With r2SCAN+rVV10, we obtain for Y<sub>6</sub>AlTe<sub>2</sub> (P-62m, No. 189) a plasma frequency of 1.84 eV, a rms Fermi velocity of 2.29 ×10⁵ m/s, a resistivity times mean free path of 39.4 ×10⁻¹⁶ Ω m², a lowest plasma frequency of 1.33 eV, a highest plasma frequency of 2.57 eV and a resistivity times mean free path along best axis of 22.9 ×10⁻¹⁶ Ω m².
With r²SCAN, we obtain for CaCo3P2 (C2/m) a plasma frequency of 2.65 eV, a rms Fermi velocity of 3.29 ×10⁵ m/s, a resistivity times mean free path of 25.0 ×10⁻¹⁶ Ω m², a lowest plasma frequency of 2.10 eV, a highest plasma frequency of 3.38 eV and a resistivity times mean free path along best axis of 16.6 ×10⁻¹⁶ Ω m².
Calculations on MoIr2 (Cmcm) with r²SCAN yield a plasma frequency of 6.00 eV, a rms Fermi velocity of 5.52 ×10⁵ m/s, a resistivity times mean free path of 8.06 ×10⁻¹⁶ Ω m², a lowest plasma frequency of 4.50 eV, a highest plasma frequency of 7.26 eV and a resistivity times mean free path along best axis of 5.70 ×10⁻¹⁶ Ω m².
Calculations on Y<sub>2</sub>Cu<sub>5</sub>Zn<sub>5</sub> (Pmmm, No. 47) with r²SCAN yield a plasma frequency of 5.24 eV, a rms Fermi velocity of 5.76 ×10⁵ m/s, a resistivity times mean free path of 11.1 ×10⁻¹⁶ Ω m², a lowest plasma frequency of 4.41 eV, a highest plasma frequency of 6.57 eV and a resistivity times mean free path along best axis of 7.55 ×10⁻¹⁶ Ω m².